Computed values

With WC, we obtain for CsZn4P3 in P4/mmm a conventional cell volume (Z = 1) of 165.6 Å³.
Calculations on stannite Ag2ZnSnTe4 with r2SCAN+rVV10 yield a conventional cell volume of 505.3 Å³ and a number of formula units Z of 2.
Calculations on Cu2NiGeO4 in Fmm2 with r2SCAN+U yield a conventional cell volume of 370.6 Å³ and a number of atoms in the cell of 32.
With MACE-MPA-0 (machine-learned potential), we obtain for Ca3TeC3 in P-6m2 a conventional cell volume (7 atoms) of 141.5 Å³ and a volume per atom of 20.22 Å³.
With DFT-PBEsol, we obtain for ZrHfCN in I-4m2 a conventional cell volume of 192.5 Å³ and a number of formula units Z of 4.
Calculations on Mg3Rh4B2 in P2/m with DFT-r2SCAN yield a conventional cell volume (Z = 1) of 116.9 Å³.
Calculations on CaScAu2 in P4/mmm with DFT-r2SCAN yield a conventional cell volume (4 atoms) of 85.52 Å³.
With DFT-PBEsol, we obtain for Ba3CaRh2O8 in P-3m1 a conventional cell volume of 223.7 Å³ and a number of formula units Z of 1.
With PET-OMAD-S (machine-learned potential), we obtain for Sc5GaN6 in Cm a conventional cell volume of 328.8 Å³ and a number of atoms in the cell of 24.
Calculations on AuCl2 in Cmce with vdW-DF3-opt2 yield a conventional cell volume (12 atoms) of 300.1 Å³.
With PBE0, we obtain for Ca3NiTi8F40 in Cm a conventional cell volume (Z = 2) of 1647 Å³ and a volume per atom of 15.84 Å³.
Calculations on YTa2Rh3 in P4/mmm with r2SCAN+SOC yield a conventional cell volume (6 atoms) of 105.5 Å³.
With DFT-PBEsol, we obtain for MoAl2 in I4/mmm a conventional cell volume (6 atoms) of 90.63 Å³.
With DFT-r2SCAN, we obtain for NaLi2Au4 in I4/mmm a conventional cell volume of 251.0 Å³ and a number of formula units Z of 2.
With DFT-r2SCAN, we obtain for Mo3Cu in Cmmm a conventional cell volume of 117.8 Å³ and a number of formula units Z of 2.
Calculations on MgCuO2 in P4mm with DFT (LDA) (remark: doubtful: it relaxed to a cell whose proportions differ from the given one's by over 8%) yield a conventional cell volume (12 atoms) of 133.6 Å³.
With DFT-PBEsol, we obtain for Nb6GaPb in Pm-3 a conventional cell volume of 141.8 Å³ and a number of atoms in the cell of 8.
Calculations on lead iron tantalate in Fm-3m with DFT-PBEsol (remark: doubtful: the run may have ended in a false, metastable or unconverged electronic or spin state) yield a conventional cell volume (40 atoms) of 475.2 Å³ and a volume per atom of 11.88 Å³.
Calculations on NiCo2Si in Fm-3m with PET-OMat-S (machine-learned potential) yield a conventional cell volume of 170.8 Å³, a number of atoms in the cell of 16 and a volume per atom of 10.68 Å³.
Calculations on Ge3NO4F3 in R3 with rev-vdW-DF2 yield a conventional cell volume (hexagonal axes, Z = 3) of 548.2 Å³.
With DFT-HSE06, we obtain for Sc4Te5Se in C2 a conventional cell volume of 586.3 Å³ and a number of formula units Z of 2.
Calculations on Cs2MgZnAg2S4 in C222 with SevenNet-0+D3(BJ) (machine-learned potential) yield a conventional cell volume of 517.5 Å³, a number of formula units Z of 2 and a volume per atom of 25.88 Å³.
Calculations on SrP2Se6 in P1 with DFT-r2SCAN yield a conventional cell volume (Z = 8) of 2204 Å³ and a volume per atom of 30.61 Å³.
Calculations on AgAsCO in P21/m with rVV10 yield a conventional cell volume (8 atoms) of 169.1 Å³ and a volume per atom of 21.14 Å³.
Calculations on B2 lithium auride with LAK yield a conventional cell volume (2 atoms) of 32.94 Å³ and a volume per atom of 16.47 Å³.
With r2SCANh, we obtain for PbTi3O7 in P21/m a conventional cell volume of 265.5 Å³, a number of atoms in the cell of 22 and a volume per atom of 12.07 Å³.
With HSEsol, we obtain for TiRu7 in Fm-3m a conventional cell volume of 423.2 Å³, a number of formula units Z of 4 and a volume per atom of 13.23 Å³.
With DFT-PBEsol, we obtain for Ni2In3 in P-3m1 a conventional cell volume (Z = 1) of 86.37 Å³ and a volume per atom of 17.27 Å³.
With DFT-PBEsol, we obtain for HfTi2MoO8 in Imm2 a conventional cell volume of 265.7 Å³ and a number of formula units Z of 2.
With DFT-PBEsol, we obtain for CuTi2Sb3 in P-4m2 a conventional cell volume of 115.0 Å³ and a number of formula units Z of 1.
With PET-MAD-S 1.6 (machine-learned potential), we obtain for ZrHf2Nb2N5 in Imm2 a conventional cell volume (Z = 2) of 229.1 Å³.
With r2SCAN+rVV10, we obtain for CsHf2I9 in P2/c a conventional cell volume (24 atoms) of 993.1 Å³.